DFT results

DFT-HSE06 run on SnPO3F (space group P21/c), N on O's site, site 4e at 0.31 0.19 0.54 finished: (+1/0) CTL above the VBM = 0.93 eV, (+1/0) CTL below the CBM = 3.52 eV, (0/-1) CTL above the VBM = 1.01 eV, (0/-1) CTL below the CBM = 3.45 eV
DFT-HSE06 run on In2P4Sr3 (space group Pnnm, #58), Dy replacing Sr (DySr), Wyckoff position 2a (0, 0, 0) (remark: 4f levels left out) finished: (+1/0) CTL above the VBM = 1.32 eV, (+1/0) CTL below the CBM = 0.01 eV
r2SCAN+rVV10 with HSE06 band edges run on cubic CdSe (space group F-43m, #216), Y replacing Cd (YCd) (remark: further charges may be stable) finished: (+1/0) CTL above the VBM = 1.51 eV, (+1/0) CTL below the CBM = 0.01 eV
DFT-r2SCAN run on amorphous CaMgSi2O6, Cu on Mg's site, mean over sites (remark: the same calculation in HSE06 failed its lab check; a learned potential made the glass) finished: (+1/0) CTL above the VBM = -0.14 eV, (0/-1) CTL above the VBM = 2.21 eV
r2SCAN with HSE06 band edges run on O3SnSr (space group Cmcm, #63), Nd replacing Sr (NdSr) (remark: 4f levels left out) finished: (+1/0) CTL above the VBM = 4.09 eV, (+1/0) CTL below the CBM = 0.03 eV
r2SCAN with HSE06 band edges run on CaGa2P2 (space group P63/mmc), Ge on P's site finished: (0/-1) CTL above the VBM = 0.01 eV, (0/-1) CTL below the CBM = 0.75 eV
DFT-HSE06 run on Li4O5Se (space group C2/c, #15), native Li interstitial (Li_{i}) (remark: further charges may be stable) finished: (+1/0) CTL above the VBM = 3.86 eV, (+1/0) CTL below the CBM = 0.95 eV
DFT-HSE06 run on wurtzite SeZn, H interstitial (H_{i}) finished: (+1/-1) CTL above the VBM = 1.68 eV, (+1/-1) CTL below the CBM = 0.77 eV